At the HSE06 level, Na₂O₇V₃ [P-3, No. 147] shows a maximum magnitude of the atomic-sphere moment μ(V) of 0.72 μB.
At the r²SCAN+rVV10 shifted to the HSE06 gap level, Br₄O₄ScY₃ [Amm2, No. 38] shows a refractive index at 589 nm for light polarized along a of 2.07, a n (E ∥ b, λ = 589 nm) of 2.07 and a refractive index n in the crystallographic c direction at λ = 589 nm of 1.96.
At the r²SCAN level, AcFS [P4/nmm, No. 129] shows an energy above hull (E_hull) of 0.0 meV per atom, a cohesive energy of 5.97 eV per atom, a mass per unit volume of 7.31 g/cm^3 and a SOC-corrected formation energy of -3.505 eV per atom.
According to r²SCAN+rVV10, GeSbTe₃ [R3m, No. 160] has an exfoliation energy per unit area of 23.6 meV/Å^2 and an E_exf (no vdW term) of 7.69 meV/Å^2.